Computed values

K3Pd2AuH7 [Pmmm] / r²SCAN+rVV10 / magnetic moment 0.00 μB/formula unit
Sr(OH)2·H2O [Pm] / r²SCAN+rVV10 / magnetic moment 0.00 μB/formula unit
Fe2CuCo2NiGa2 [P-4m2, no. 115] / LDA (remark: another spin order may be lower) / magnetic moment 7.65 μB/formula unit
ZnAuInSe3 [Cm] / r²SCAN+rVV10 / magnetic moment 0.00 μB/formula unit